DFT results

Task: estimate the r2SCAN result for Cr3Se3S (Cm).
Answer: volume of the conventional unit cell (Z = 2) 271.7 Å³